Q: What does DFT (r2SCAN) give for Mg₂EuH₆ (space group P4/mmm, tetragonal)?
A: The shear modulus G is 26.7 GPa, the modulus of elasticity in tension is 66.9 GPa, the ν is 0.25, the calculated density is 3.10 g/cm3, the bulk modulus −V(∂P/∂V) is 44.9 GPa and the universal anisotropy factor AU is 0.68.

Task: estimate the DFT (r2SCAN) result for In₂Mg₂SrBa₂ (space group R3̄m, rhombohedral).
Answer: shear modulus G 15.6 GPa, modulus of elasticity in tension 35.1 GPa, ν 0.12, calculated density 4.32 g/cm3, bulk modulus −V(∂P/∂V) 11.6 GPa and universal anisotropy factor AU 2.4

Task: estimate the r2SCAN+rVV10 result for Cs₅BrCl₄ (space group I4/m, tetragonal).
Answer: shear modulus G 6.1 GPa, modulus of elasticity in tension 16.2 GPa, ν 0.33, calculated density 3.45 g/cm3, bulk modulus −V(∂P/∂V) 15.6 GPa and universal anisotropy factor AU 6.3

Q: What does DFT (r2SCAN) give for SnPt₂Zn₂O₈ (space group Cmc2₁, orthorhombic)?
A: The shear modulus G is 57 GPa and the modulus of elasticity in tension is 151 GPa.

Task: estimate the DFT (r2SCAN) result for Al₅RhCo₄ (space group P4/mmm, tetragonal).
Answer: shear modulus G 126 GPa, modulus of elasticity in tension 309 GPa, ν 0.23, calculated density 6.69 g/cm3, bulk modulus −V(∂P/∂V) 189 GPa and universal anisotropy factor AU 0.28

Task: estimate the DFT (r2SCAN) result for NiCo₂Zr₂YSb₃ (space group P3m1, trigonal).
Answer: shear modulus G 76 GPa and modulus of elasticity in tension 190 GPa

Q: What does DFT (r2SCAN) give for Cu₃Si₂ (space group R3̄m, rhombohedral)?
A: The shear modulus G is 53.5 GPa, the modulus of elasticity in tension is 142 GPa, the ν is 0.33, the calculated density is 6.72 g/cm3, the bulk modulus −V(∂P/∂V) is 139 GPa and the universal anisotropy factor AU is 0.94.

Task: estimate the DFT (r2SCAN) result for Fe₅GeSi₄ (space group P2₁2₁2₁, orthorhombic).
Answer: shear modulus G 122 GPa and modulus of elasticity in tension 300 GPa